First-principles data

triclinic Zr4Sb2O13 [P1, triclinic] | DFT-r2SCAN | conventional cell volume (38 atoms) 451.4 Å³
In3Ga4P3As4 [R3m] | DFT-r2SCAN | conventional cell volume (hexagonal axes) 1011 Å³ | number of formula units Z 3
TiMgGa [P63/mmc] | DFT-r2SCAN | conventional cell volume (6 atoms) 101.9 Å³
tetragonal magnesium mercury sulfide (MgHgS2) [P-4m2, tetragonal] | DFT-PBEsol | conventional cell volume (4 atoms) 95.55 Å³
rhombohedral Fe5SiO8 [R3m, rhombohedral] | r²SCAN+U | conventional cell volume (hexagonal axes, Z = 3) 436.0 Å³ | volume per atom 10.38 Å³
MoW2N3 [R32] | TPSS | conventional cell volume (hexagonal axes) 184.0 Å³ | number of atoms in the cell 18
orthorhombic NbMg3N3F [Pmmm, orthorhombic] | DFT-r2SCAN | conventional cell volume 82.72 Å³ | number of formula units Z 1 | volume per atom 10.34 Å³
trigonal barium calcium hafnium oxide (Ba3CaHf2O8) [P-3m1, trigonal] | DFT-PBEsol | conventional cell volume (14 atoms) 247.8 Å³
NdAgCl4 [P-1] | r²SCAN+rVV10 | conventional cell volume (12 atoms) 306.2 Å³
tetragonal Sm-Pd-Ga compound SmPdGa3 [I-4m2, tetragonal] | DFT-r2SCAN | conventional cell volume (Z = 2) 192.5 Å³ | volume per atom 19.25 Å³
rhombohedral Sc3SiB5 [R32, rhombohedral] | r²SCAN+rVV10 | conventional cell volume (hexagonal axes) 298.1 Å³ | number of formula units Z 3 | volume per atom 11.04 Å³
trigonal Ti3SO5 [P31m, trigonal] | DFT (LDA) | conventional cell volume 118.1 Å³ | number of atoms in the cell 9 | volume per atom 13.13 Å³
rhombohedral Y2TeS [R3m, rhombohedral] | OFR2 | conventional cell volume (hexagonal axes, 12 atoms) 290.8 Å³
tetragonal Nb17Se3S4 [P4mm, tetragonal] | r²SCAN+rVV10 | conventional cell volume (24 atoms) 430.6 Å³ | volume per atom 17.94 Å³
monoclinic silver lead phosphide (Ag3PbP7) [P2_1/m, monoclinic] | DFT-r2SCAN | conventional cell volume (22 atoms) 461.6 Å³
Y2Pd3PtGe4 [P-4m2] | DFT-r2SCAN | conventional cell volume 183.3 Å³ | number of atoms in the cell 10